DFT results

According to r2SCAN, CaCuNpSe3 [Cmcm] has a V/N of 24.4 Å3/atom.
According to GLLB-SC, rhombohedral SrPdBr<sub>6</sub> [R-3m] (remark: doubtful) has an electron effective mass m* of 0.21 m_e.